Compound & Symmetry & Method & Total magnetic moment per formula unit [Bohr magnetons] \\
\hline
CaIn & I4/mmm & r2SCAN+rVV10 & 0.00 \\